Compound & Space group & Functional & Enthalpy of formation [eV/atom] \\
\hline
Cs2ScGaF6 & Pm & r2SCAN & -3.26 \\
Co5 Cu1 Sn3 Zr3 & P3m1, No. 156 & r2SCAN & -0.35 \\
MnTh3Sb2N3 & P4/nmm & r2SCAN & -1.53 \\
Hf1 Lu1 O6 Sb1 & P2/c, No. 13 & r2SCANh & -2.97 \\